DFT results

Formula, Space group, Functional, Result
half-Heusler BiCePt, -, PBE, cell volume (12 atoms) 324.8 Å³
AgF6Zn2, P2_1/c, r2SCAN, volume of the unit cell (18 atoms) 225.4 Å³
sphalerite-type CdTe, -, PBE, unit cell volume 286.9 Å³; number of formula units Z 4; volume per atom 35.86 Å³
S4VW, Cmm2, optB88-vdW, conventional cell volume 217.8 Å³; number of atoms in the cell 12